Simulation summary

V2SrB6 [Immm]; r2SCAN; net moment 0.00 μB/formula unit
In2MgSe4 [R-3m]; r2SCAN+rVV10; net magnetic moment 0.00 μB/formula unit
Sn12GdSr2RbO16 [P3]; r2SCANh (remark: the magnetic order is undecided); magnetic moment 7.00 μB/formula unit
Mn2Pd3Ni3 [Pmmm]; r2SCAN; total spin moment 10.94 μB/formula unit
TaCrBa2SO5 [I4mm]; r2SCAN (remark: not the ground state); total spin moment 3.0 μB/formula unit
TlBaLaI6 [P312]; r2SCAN; magnetic moment 0.00 μB per formula unit
rock-salt YTe [Fm-3m]; PBE; magnetic moment 0.00 μB per formula unit
VYO3 [C2/c]; r2SCAN+U; net moment per formula unit 0.00 μB
Rh2Mg [Pnma]; r2SCAN+rVV10; magnetic moment 0.00 μB per formula unit
SiTeSe [P4_2/nmc]; r2SCAN+rVV10; magnetic moment 0.00 μB per formula unit
c-Zr3N4 [I-43d]; r2SCAN; total magnetic moment 0.00 μB per formula unit
PbO [P-421m]; r2SCAN+rVV10; total magnetic moment 0.00 μB/formula unit
Mn2CuF6 [P2_1/c]; r2SCAN+U (remark: the magnetic order is undecided); net magnetic moment 9.0 μB per formula unit
Ag4Ni3Rh [R3m]; r2SCAN (remark: another spin order may be lower); net magnetic moment 2.58 μB/formula unit
RhRuLi4Si3 [Imm2]; r2SCAN; net magnetic moment 0.00 μB per formula unit
MnO [F-43m]; HSE06; magnetic moment 0.00 μB/formula unit
TaNiIr2 [Cmcm]; r2SCAN; net magnetic moment 0.6 μB per formula unit
O3-NaTiS2 [R-3m]; r2SCAN; total spin moment per formula unit 0.00 μB
Ti2Cu3TlS5 [Cmcm]; r2SCAN; magnetic moment 0.00 μB/formula unit
VMnO3 [R32]; PBE+U (remark: another spin order may be lower); net moment per formula unit 6.0 μB
Zr6Ni20P13 [P-6]; r2SCAN; magnetic moment per formula unit 0.00 μB
BeThB [P-6m2]; r2SCAN; net magnetic moment per f.u. 0.60 μB
AuGe63 [P-43m]; r2SCAN; total spin moment 0.00 μB per formula unit
Al5C3N [P6_3mc]; r2SCAN; magnetic moment 0.00 μB per formula unit
Fe4MoTa [P-3m1]; r2SCAN; magnetic moment 8.01 μB per formula unit
VMnS4 [C2/m]; r2SCAN+rVV10; magnetic moment per formula unit 4.00 μB
ZnSO4 [Pnma]; r2SCAN; net magnetic moment 0.00 μB/formula unit
ZrPtY2O6 [Cm]; r2SCAN; magnetic moment per formula unit 0.00 μB
VHfN2 [I4_1/amd]; PBEsol (remark: not the ground state); magnetic moment 0.99 μB/formula unit
GaSr4Sb [Pnma]; r2SCAN+rVV10; total magnetic moment 0.00 μB per formula unit
Al2NiTa5 [I4/mcm]; r2SCAN; magnetic moment 0.00 μB per formula unit
LuMoO4 [I41/a]; r2SCAN; magnetic moment 0.00 μB per formula unit